First-principles data

MnOs3Al2 (Cmmm), under an applied pressure of 8 GPa
functional: PBEsol
lattice parameter a: 4.176 Å
b: 12.50 Å
unit cell dimension c: 2.948 Å
density: 14.67 g/cm^3
mean distance to the closest neighbouring atom: 2.535 Å
average Os-site bond length (first coordination sphere): 2.689 Å

zirconium tetrabromide (P2/c)
functional: LDA
volume per atom: 27.9 Å³ per atom

ZnMnAsO6 (P-31c), at 300 kelvin
functional: r2SCAN+U
phonon frequency below which 50% of the heat is carried: 80 1/cm
phonon frequency below which 90% of the heat is carried: 210 1/cm

ScBiTe3, neutral antisite scandium on the bismuth sublattice in a sheet, supercell of 35 atoms
functional: HISS
calculated max. energy gap near EF: 2.097 eV
calculated HOMO-LUMO energy gap ΔEHL: 2.097 eV